Sr2ScLaIr [P4/mmm] by r²SCAN-L → unit cell volume (5 atoms) 191.0 Å³
AgAl$_{3}$Hg$_{4}$ [P4/mmm, No. 123] by r2SCAN meta-GGA → volume of the unit cell (8 atoms) 158.9 Å³, volume per atom 19.86 Å³
AlO$_{6}$Sb$_{2}$Ti [Pmm2, No. 25] by DFT (PBEsol) → volume of the conventional unit cell (10 atoms) 121.1 Å³, volume per atom 12.11 Å³
Ca$_{5}$O$_{12}$V$_{3}$ [Pnma, No. 62] by r²SCAN+U → unit cell volume 1126 Å³, number of formula units Z 4, volume per atom 14.07 Å³
Ir3Rh3Co10 [C2] by DFT (PBEsol) → cell volume (Z = 2) 373.9 Å³
CO$_{8}$Sc$_{9}$ [I4/mmm, No. 139] by DFT (PBEsol) → unit cell volume 393.5 Å³, number of formula units Z 2
ordered PtS$_{0.5}$TeSe$_{0.5}$ [P3m1, No. 156] by PBE+D3(BJ) → unit cell volume (6 atoms) 125.1 Å³
Ni$_{6}$Si$_{4}$Ta [P$\bar{6}$m2, No. 187] by vdW-DF3-opt2 → volume of the unit cell (11 atoms) 130.4 Å³
TiSi3O8 [C2] by SevenNet-0 (machine-learned potential) → cell volume (24 atoms) 435.4 Å³
N$_{3}$PSi$_{2}$ [P2$_{1}$, No. 4] by MACE-MPA-0 (machine-learned potential) → unit cell volume 135.6 Å³, number of atoms in the cell 12, volume per atom 11.30 Å³
B1 indium(III) nitride by SCAN → cell volume (Z = 4) 100.3 Å³, volume per atom 12.54 Å³
ScTaO4 [Cmmm] by DFT (PBE) → cell volume V 146.3 Å³, number of atoms in the cell 12, volume per atom 12.19 Å³
Al$_{3}$As$_{2}$GaP$_{2}$ [P3m1, No. 156] by r2SCAN meta-GGA → unit cell volume 173.2 Å³, number of formula units Z 1
ordered Ge$_{0.25}$Si$_{0.75}$ [P$\bar{3}$m1, No. 164] by PET-OMAD-S (machine-learned potential) → unit-cell volume (8 atoms) 164.7 Å³
CuHg2GaSe4 [I-4] by DFT-LDA → unit cell volume (16 atoms) 387.8 Å³
Cl$_{11}$Ge$_{4}$Li$_{3}$ [P$\bar{1}$, No. 2] by r²SCAN+D4 → unit cell volume (Z = 1) 435.1 Å³, volume per atom 24.17 Å³